| Formula | Symmetry | Functional | Hyperbolic window width [eV] | avg. Im ε_inter for λ from 800 to 2500 nm |
|---|---|---|---|---|
| intermetallic La8Mg2Zn | C2/m, no. 12 | DFT (r2SCAN) | 0.00 | 52 |
| intermetallic YMg11Ni | C2/m, no. 12 | DFT (r2SCAN) | 0.00 | 48 |
| Pd5BiAs (palladium bismuth arsenide) | P4/mmm, no. 123 | DFT (r2SCAN) | 0.00 | 27 |
| intermetallic Ba3LaAl8 | R3m, no. 160 | DFT (r2SCAN) | 0.00 | 44 |
| intermetallic La5RuPt2 | C2/m, no. 12 | DFT (r2SCAN) | 0.00 | 37 |
| intermetallic V7Ga | I4/mmm, no. 139 | DFT (r2SCAN) | 0.00 | 54 |
| intermetallic La2NiCu3Sn4 | P-4m2, no. 115 | DFT (r2SCAN) | 0.00 | 27 |
| Li5Pt2Si (lithium platinum silicide) | P-4m2, no. 115 | DFT (r2SCAN) | 0.00 | 41 |
| CoZn | Pmma | DFT (r2SCAN) | 0.00 | 49 |
| Zr2Ni2Cu | P4/mbm | DFT (r2SCAN) | 0.00 | 38 |
| ScAu2Sb (scandium gold antimonide) | P4/mmm, no. 123 | DFT (r2SCAN) | 0.00 | 39 |
| Sr2Pd2Sb3 (strontium palladium antimonide) | Cmcm, no. 63 | r2SCAN+rVV10 | 0.00 | 25 |
| Mg3NiAg2In3 | P-62m | DFT (r2SCAN) | 0.00 | 48 |
| intermetallic La3IrIn | Cmmm, no. 65 | DFT (r2SCAN) | 0.00 | 38 |
| intermetallic SrIn | Pmma, no. 51 | DFT (r2SCAN) | 0.03 | 30 |
| intermetallic CaMg9Al3 | C2/m, no. 12 | DFT (r2SCAN) | 0.00 | 74 |